Computed values

- amorphous Al2O3 with a W3Pt overlayer: r2SCAN with HSE06 band edges (remark: a learned potential made the glass; doubtful) hole barrier height 3.80 eV
- amorphous Hf0.6Si0.4O2/4H-SiC gate stack: r2SCAN with hybrid band edges (remark: a learned potential made the glass) valence-band offset ΔE_v (barrier for holes from 4H-SiC into Hf0.6Si0.4O2) 2.46 eV